| compound | space group | theory | net moment [μB/atom] |
|---|---|---|---|
| Ba-Sn compound BaSn3 | P63/mmc | r2SCAN | 0.0 |